| Formula | Space group | Theory | Result |
|---|---|---|---|
| barium zirconium lead oxide Ba₂ZrPbO₆ | #123 | vdW-DF-C09 | volume of the conventional unit cell (10 atoms) 153.5 Å³; volume per atom 15.35 Å³ |
| AgMg2GaTe4 | I-42m | DFT (r2SCAN) | volume of the conventional unit cell 515.8 Å³; number of formula units Z 2 |
| Al₅AsSb₄ | #44 | SevenNet-0+D3(BJ) (machine-learned potential) | volume of the conventional unit cell 553.5 Å³; number of atoms in the cell 20; volume per atom 27.67 Å³ |
| silver gold indium oxide AgAu₃In₄O₈ | #166 | hybrid DFT (HSE06) | volume of the conventional unit cell (hexagonal axes) 708.7 Å³; number of formula units Z 3; volume per atom 14.76 Å³ |